Computed values

When CdCs2I3Cl [Immm] is calculated with r2SCAN+rVV10, the Cl 3p electron count per atom (filled states) is 5.7 and the VBM-referenced center of mass of the occupied Cl 3p partial DOS is -1.74 eV.
We ran DFT-r2SCAN on orthorhombic antiperovskite Ca3PN (at T = 300 K) and found that its cutoff frequency for 50% of the phonon heat transport in 100 nm grains is 103 cm⁻¹ and its cutoff frequency for 90% of the phonon heat transport in 100 nm grains is 370 cm⁻¹.
We ran r2SCAN shifted to the HSE06 gap + SOC on BiAgFr2F6 [Fm-3m] and found that its direct absorption edge (α = 10 μm⁻¹) is 4.53 eV, its α_dir(589 nm) is 0.00 per μm and its η_max of an ideal 0.5 μm thick solar cell (direct transitions only) is 0.0 %.
When Co3BaO6 [C2/m] is calculated with DFT-HSE06, the calculated minimum direct band gap is 2.76 eV.